Simulation summary

At the r2SCAN+rVV10 shifted to the HSE06 gap level, MoTe3 (space group P2_1/c) shows a n(589 nm) for E ⊥ bc of 3.53, an index of refraction along b at a wavelength of 589 nm of 4.48 and a refractive index nc at 589 nm of 4.66.

At the r2SCAN shifted to the HSE06 gap level, CrCe3N6 (space group Cmc2_1) shows a refractive index na at 589 nm of 3.61, an index of refraction along b at a wavelength of 589 nm of 3.58 and a refractive index nc at 589 nm of 3.75.